Simulation summary

[DFT (r2SCAN)] MoOsBe in Ima2: cell volume (12 atoms) = 146.9 Å³, volume per atom = 12.24 Å³
[r2SCAN+rVV10] LiInSiO4 in Pnma: cell volume = 305.5 Å³, number of atoms in the cell = 28
[HSE06+D3] γ'-molybdenum monocarbide in P6₃/mmc: cell volume = 79.76 Å³, number of formula units Z = 4, volume per atom = 9.970 Å³
[DFT (r2SCAN)] Nb₇Bi in P4/nmm: cell volume (Z = 2) = 316.6 Å³